Calculated properties

| Compound | Space group | Case | Functional | Lattice thermal conductivity κL in the c direction at 300 K from the phonon BTE with the r2SCAN functional [W/m·K] |
|---|---|---|---|---|
| K4BeSb2 | R-3m | temperature: 300 | r2SCAN+rVV10 | 1.14 |
| RbK3Hg4Sb4Te10Se2 | Pm | temperature: 300 | r2SCAN meta-GGA | 0.24 |
| BeSiAsP | Pmm2 | temperature: 300 | r2SCAN meta-GGA | 87.61 |